Task: estimate the r²SCAN with spin–orbit coupling result for β-magnesium silver antimonide (remark: The undoped crystal's own electrons and holes change the coefficient by 10 μV/K or more up to 10²¹ per cm³ at 300 K, up to 10²¹ at 600 K and up to 10²¹ at 900 K, and the second set's often at heavier doping and lower temperature too. Those values hang on the overlap, and on giving electrons and holes the same relaxation time. r2SCAN can close a real gap. HSE06 gives these bands no gap).
Answer: undoped Seebeck coefficient with scattering by density of states (300 K) 5 μV/K, undoped Seebeck coefficient with scattering by density of states (600 K) 5 μV/K and undoped Seebeck coefficient with scattering by density of states (900 K) -1 μV/K

Q: What does r²SCAN give for Y2Al2Ge [Cmcm, orthorhombic]?
A: The states at the Fermi level per eV per atom of its element (Y 4d) is 0.86, the states at the Fermi level per eV per atom of its element (Al 3p) is 0.23, the states at the Fermi level per eV per atom of its element (Ge 4s) is 0.007 and the states at the Fermi level per eV per atom of its element (Ge 4p) is 0.10.

Q: What does r²SCAN give for FeRh4Pt [P4/mmm, tetragonal]?
A: The states at the Fermi level per eV per atom of its element (Fe 3d) is 0.42, the states at the Fermi level per eV per atom of its element (Rh 4d) is 1.17 and the states at the Fermi level per eV per atom of its element (Pt 5d) is 0.89.

Q: What does r²SCAN+rVV10 give for LiHgSnI3 [P21/m, monoclinic]?
A: The electrons per atom (filled shells, Hg 5d) is 10, the band centre from the valence band top (filled shells, Hg 5d) is -5.12 eV, the electrons per atom (filled shells, Sn 5s) is 2.0, the band centre from the valence band top (filled shells, Sn 5s) is -5.66 eV, the electrons per atom (filled shells, Sn 5p) is 1.7 and the electrons per atom (filled shells, I 5p) is 5.4.

Q: What does HSE06 give for Y2NiFeO6 [P21/c, monoclinic]?
A: The sizes of the largest moments within atomic spheres (Fe) is 3.78 μB and the sizes of the largest moments within atomic spheres (Ni) is 1.44 μB.

Task: estimate the r²SCAN result for ScVO4 [Cmcm].
Answer: bulk over shear modulus 1.82, longitudinal sound speed 6.83 km/s, transverse sound speed 3.85 km/s, mean sound speed 4.28 km/s, Debye temperature 542 K and minimum lattice thermal conductivity 1.5 W/(m K)

Q: What does r²SCAN+rVV10 with HSE06 band edges give for a Ba atom occupying an Au lattice site (BaAu) in Sm3Au3Bi4 [I-43d, cubic]?
A: The zero phonon line (hole capture at charge -1) is 0.54 eV, the relaxation energy (hole capture at charge -1) is 0.04 eV, the emission peak if radiative (hole capture at charge -1) is 0.50 eV and the emission width at 300 K (hole capture at charge -1) is 0.11 eV.

Task: estimate the r²SCAN result for LiAg5Cl8 [I-4, tetragonal].
Answer: plasma frequency 1.76 eV, rms Fermi velocity 2.02 ×10⁵ m/s, resistivity times mean free path 34.8 ×10⁻¹⁶ Ω m², lowest plasma frequency 1.13 eV, highest plasma frequency 2.00 eV and resistivity times mean free path along best axis 27.0 ×10⁻¹⁶ Ω m²

Task: estimate the r²SCAN+rVV10 result for tetragonal ZrO2(100) on a cubic GeTe(110) substrate, coincidence cell 2.
Answer: work of separation 0.765 J/m², shortest distance across 1.88 Å and interface dipole -1.57 eV

Task: estimate the r²SCAN result for Sr2Ir2InSn3 [Cm].
Answer: states at the Fermi level per eV per atom of its element (Sr 4d) 0.35, states at the Fermi level per eV per atom of its element (Ir 5d) 0.48, states at the Fermi level per eV per atom of its element (In 5s) 0.046, states at the Fermi level per eV per atom of its element (In 5p) 0.35, states at the Fermi level per eV per atom of its element (Sn 5s) 0.041 and states at the Fermi level per eV per atom of its element (Sn 5p) 0.35

Task: estimate the TM result for Cr2Co [Fd-3m, cubic].
Answer: theoretical band gap 0.00 eV

Q: What does r²SCAN+U give for RbCeSi2O6 [C2/c, monoclinic]?
A: The nearest neighbours (Si–O) is 1.60 Å, the nearest neighbours (Ce–O) is 2.31 Å and the nearest neighbours (Rb–O) is 2.85 Å.